Nb$_{2}$CoRh$_{5}$ (space group Amm2, No. 38)
functional: DFT-r2SCAN
density of states at the Fermi energy: 0.55 per eV per atom

monoclinic Y4PtPSe2 (space group P2/m)
functional: DFT-r2SCAN
density of states at the Fermi energy: 0.63 per eV per atom